Simulation summary

Task: estimate the LDA result for the (11-20) surface of NbSiC2 (R3m) (6.4 Å film).
Answer: E_vac − E_VBM 4.42 eV

Task: estimate the PBE result for a two-dimensional (2D) nanosheet of PtSnZr2Se8 (uniaxially strained by +1.6% along a shortest lattice vector, transverse dimensions unchanged).
Answer: E_vac − E_VBM 5.48 eV

Q: What does PBE give for a sheet of GaTe (+3% biaxial strain in its plane)?
A: The E_vac − E_VBM is 5.19 eV.

Task: estimate the HSE06@PBE result for the (110) surface of zinc-blende GaAs (F-43m) (12.2 Å film).
Answer: E_vac − E_VBM 5.27 eV
As measured, the (110) surface of GaAs (F-43m) has a surface ionisation energy of 5.4 eV (single crystal, (110) face, cleaved surface, photoelectric yield spectra).

Q: What does WC give for the (100) surface of InAlO3 (C2/m) (12.6 Å film)?
A: The E_vac − E_VBM is 6.75 eV.

Task: estimate the LDA result for the (110) face of HfSiO4 (No. 141) (d_slab = 4.7 Å).
Answer: E_vac − E_VBM 8.11 eV

Task: estimate the PBE+D3(BJ) result for a two-dimensional (2D) nanosheet of 6H-CdI2 (No. 164) (3-layer).
Answer: E_vac − E_VBM 6.25 eV

Task: estimate the r2SCAN+rVV10 result for the (100) face of BeCsPSe4 (No. 82).
Answer: E_vac − E_VBM 5.46 eV

Q: What does PBE give for the (010) face of Bi4PO4Cl (No. 12) (d_slab = 7.8 Å)?
A: The E_vac − E_VBM is 4.55 eV.

Task: estimate the LDA result for the (010) face of Sc2YLaO6 (No. 8) (d_slab = 5.2 Å).
Answer: E_vac − E_VBM 4.64 eV

Q: What does PBE give for the (001) face of rutile GeO2 (d_slab = 4.4 Å)?
A: The E_vac − E_VBM is 6.94 eV.

Q: What does PBEsol give for a sheet of ScSb3Te6 (remark: doubtful)?
A: The E_vac − E_VBM is 5.31 eV.

Task: estimate the HSE06 result for a two-dimensional (2D) nanosheet of WS2.
Answer: E_vac − E_VBM 6.10 eV

Task: estimate the r2SCAN+rVV10 result for the (110) surface of LiMgSb (F-43m).
Answer: E_vac − E_VBM 4.62 eV

Q: What does rev-vdW-DF2 give for a two-dimensional (2D) nanosheet of PbBrI (No. 160) (1-layer-thick film) (remark: doubtful)?
A: The E_vac − E_VBM is 6.71 eV.

Task: estimate the PBEsol result for a two-dimensional (2D) nanosheet of Mo2S2SeTe (remark: doubtful).
Answer: E_vac − E_VBM 4.91 eV